Computed values

rVV10 gives Na2CdSnTe4 [I-4] a conventional cell volume of 619.5 Å³, a number of formula units Z of 2 and a volume per atom of 38.72 Å³.

vdW-DF3-opt1 gives Al2InGaP3Sb [Amm2] a conventional cell volume of 378.3 Å³ and a number of formula units Z of 2.